Calculated properties

Li4Fe2Si3O10 in C2/c / r²SCAN+U / lowest optical vibration at Γ 57 cm⁻¹